Simulation summary

compound, space group, case, theory, remark, result
monoclinic Cs3TlIn2I6, C2/m, -, r2SCAN+rVV10, -, "band centre from the valence band top (filled shells, In 5s) -2.49 eV; electrons per atom (filled shells, In 5p) 0.9; electrons per atom (filled shells, I 5p) 5.5; band centre from the valence band top (filled shells, I 5p) -1.58 eV"
YIrPdIn, F-43m, -, r²SCAN, -, calculated band gap with spin-orbit coupling 0.00 eV
monoclinic Li3Pr2(BO3)3, P21/c, -, r²SCAN, -, electron effective mass 3.80 m_e
orthorhombic MgCd2Zn3Te6, Pmm2, -, PET-OMAD-S+D3(BJ) (machine-learned potential), without LO-TO splitting, highest zone-center phonon 299 cm-1
monoclinic MgCdSn2O6, Pm, -, r²SCAN, doubtful, hole mass (harmonic mean over directions) 1.679 m_e
hexagonal MgRh6Sb4, P-6m2, -, r²SCAN, -, "electrons per atom (filled shells, Rh 4d) 8.5; band centre from the Fermi level (filled shells, Rh 4d) -2.65 eV; electrons per atom (filled shells, Sb 5s) 1.5; band centre from the Fermi level (filled shells, Sb 5s) -10.58 eV; electrons per atom (filled shells, Sb 5p) 3.3; band centre from the Fermi level (filled shells, Sb 5p) -4.53 eV"
cubic Li3TiN2, Ia-3, "double counting: following, bands: pbesol, kelvin: 600", PBEsol+DMFT at 600 K, -, "magnetic ions' share of the states at the poorer edge of the gap by DMFT, taken as 0 if there is no gap or a wide band sets it 0.00 %"
orthorhombic In5GaP4Sb2, C222, +1% uniaxial strain along [010], HSE, -, calculated band gap 0.62 eV